Calculated properties

| Formula | Space group | Case | Method | Remark | Result |
|---|---|---|---|---|---|
| scandium selenite | P63/m, #176 | substitutional C impurity at the O site (CO), 12i, frac. coords. 0.17 0.75 0.58, growth conditions minimizing the defect's E_form | r2SCAN with HSE06 band edges | further charges may be stable | formation energy with the Fermi level at midgap 5.82 eV |
| Sc4MgIr3 | R-3m, #166 | - | DFT (r2SCAN) | - | elastic tensor component C11 226 GPa; elastic tensor component C12 101 GPa; elastic tensor component C13 88.4 GPa; elastic tensor component C33 223 GPa; elastic tensor component C44 64.0 GPa; elastic tensor component C14 -7.9 GPa |
| MgFeIr2 | P4/mmm | - | DFT (r2SCAN) | - | size of the spin moment per iron atom with spin-orbit interaction included 3.39 Bohr magnetons; size of the spin moment per iridium atom with spin-orbit interaction included 0.48 Bohr magnetons; total spin magnetization with SOC 4.25 μB per formula unit |
| AgSeO3 | C2/m | - | r2SCAN+rVV10 | - | mdh* 5.3 mₑ; effective density of states in the valence band at 300 K 3.1e+20 cm⁻³; valence-band separation Ev1 − Ev2 within the VBM spin channel 0.04 eV |
| BaHgSe2 | Pmc21, #26 | - | vdW-DF2 | - | formation energy -1.2 eV atom⁻¹ |
| CsMnAs | P4/nmm, #129 | - | r2SCAN + SOC | - | anisotropy constant K 0.47 MJ/m³; E_MAE 0.25 meV per magnetic atom |
| Ca2AuGe2 | C2/m | (010) surface, 4.4 Å film | DFT (r2SCAN) | - | surface energy σ 1.0 J m⁻² |
| SbAsSe3 | Pnma, #62 | - | r2SCAN+rVV10 | - | elastic tensor component C11 38.5 GPa; elastic tensor component C12 23.5 GPa; elastic tensor component C13 22.5 GPa; elastic tensor component C22 93.6 GPa; elastic tensor component C23 18.3 GPa; elastic tensor component C33 41.6 GPa |